DFT results

Mo2VW2 [R-3m, no. 166] | r²SCAN | average net Bader charge per V atom 0.85 e | average net Bader charge per W atom -0.32 e | average net Bader charge per Mo atom -0.11 e
CuIrPdZr [Pmmm, no. 47] | r²SCAN | average net Bader charge per Zr atom 1.77 e | average net Bader charge per Ir atom -1.12 e | average net Bader charge per Pd atom -0.63 e | average net Bader charge per Cu atom -0.02 e
C16H12F5NO2 [P21, no. 4] | r2SCAN+rVV10 | average net Bader charge per C atom 0.38 e | average net Bader charge per H atom 0.08 e | average net Bader charge per O atom -1.20 e | average net Bader charge per N atom -1.34 e | average net Bader charge per F atom -0.67 e
AlSr5Zn4 [P4/mmm, no. 123] | r²SCAN | average net Bader charge per Sr atom 1.23 e | average net Bader charge per Zn atom -1.22 e | average net Bader charge per Al atom -1.31 e